Calculated properties

With MACE-MPA-0 (machine-learned potential), we obtain for Co5Ni4CuAg2 (space group Cm, monoclinic) a unit-cell volume (24 atoms) of 294.3 Å³. With r²SCAN, we obtain for BiVO4 (space group Ama2, orthorhombic) a unit cell volume (Z = 4) of 304.1 Å³. With rev-vdW-DF2, we obtain for Sn2SBr2 (space group R-3m) a unit-cell volume (hexagonal axes, Z = 3) of 449.0 Å³. With HSE06, we obtain for Cu2MgGeSe4 (space group I-42m, tetragonal) a volume of the unit cell of 365.3 Å³ and a number of formula units Z of 2.